First-principles data

Formula	Space group	System	Method	Adhesion energy per unit area on Cu(111) calculated with r2SCAN+rVV10 [J/m2]	Wad/W_coh with Cu(111) (r²SCAN+rVV10)
Ga3Ti4Lu2N3	Cmcm, #63	partner: Cu(111)	r²SCAN+rVV10	3.74	1.01